DFT results

Q: What does r²SCAN+rVV10 give for K4Sr28Sn11Bi28 in P23?
A: The formation energy per atom is -0.8 eV atom⁻¹.

Q: What does r²SCAN+rVV10 give for Rb2Pd3P2 in C2?
A: The formation energy per atom is -0.5 eV atom⁻¹.

Task: estimate the AM05 result for Sn3C in R-3m.
Answer: formation energy per atom 0.6 eV atom⁻¹

Task: estimate the r2SCAN result for Sn<sub>11</sub>Pd<sub>12</sub>ZrY<sub>12</sub> in Amm2.
Answer: formation energy per atom -0.9 eV atom⁻¹

Task: estimate the r2SCAN result for LaO<sub>2</sub>H<sub>2</sub>F in P2<sub>1</sub>/m.
Answer: formation energy per atom -2.6 eV atom⁻¹

Task: estimate the r²SCAN+rVV10 result for BaGeP in Pmma.
Answer: formation energy per atom -0.8 eV atom⁻¹

Q: What does r2SCAN give for AlSrLi<sub>3</sub>O<sub>4</sub> in P-1?
A: The formation energy per atom is -2.7 eV atom⁻¹.

Task: estimate the MACE-MPA-0 (machine-learned potential) result for Co3Pd2Si5 in C2/m.
Answer: formation energy per atom -0.4 eV atom⁻¹

Q: What does r²SCAN+rVV10 give for Cs(OF2)(PF6) in P21/m?
A: The formation energy per atom is -2.2 eV atom⁻¹.

Q: What does PET-OMAD-S (machine-learned potential) give for ZnIr<sub>3</sub>V<sub>2</sub> in P4/mmm?
A: The formation energy per atom is -0.4 eV atom⁻¹.

Q: What does HSE06 give for Rb2MnF5Br in I4mm (remark: doubtful: it includes the strain energy of another functional's geometry)?
A: The formation energy per atom is -2.5 eV atom⁻¹.

Q: What does r2SCAN give for L21 SnCrRu<sub>2</sub>?
A: The formation energy per atom is -0.1 eV atom⁻¹.